Compound & Symmetry & Theory & Result \\
\hline
KPdPaSe$_{3}$ & Cmcm & r2SCAN+rVV10 & mean K Bader volume 20.5 Å3; mean Pd Bader volume 20.4 Å3; mean Pa Bader volume 19.8 Å3; mean Se Bader volume 30.9 Å3 \\
Au$_{4}$In$_{2}$Sn & R-3m & DFT-r2SCAN & mean Au Bader volume 24.5 Å3; mean In Bader volume 18.4 Å3; mean Sn Bader volume 19.9 Å3 \\
Ba$_{2}$Au$_{3}$In & Fmmm & DFT-r2SCAN & mean Ba Bader volume 27.6 Å3; mean Au Bader volume 31.7 Å3; mean In Bader volume 28.6 Å3 \\
L10 VPt & - & DFT-r2SCAN & mean V Bader volume 9.8 Å3; mean Pt Bader volume 18.6 Å3 \\